First-principles data

crystal & symmetry & functional & result \\
\hline
KAlSTe & Pmm2 & DFT (r2SCAN) & cell volume 128.7 Å³; number of formula units Z 1 \\
Cd2SnGeP4 & P1 & DFT (PBEsol) & unit cell volume 379.6 Å³; number of formula units Z 2 \\
Fe₂CoPt₃ & P2/m & DFT (r2SCAN) & cell volume (Z = 1) 82.51 Å³ \\
BiI₂ & C2/m & HSE06+D3(BJ) & cell volume (Z = 4) 460.1 Å³ \\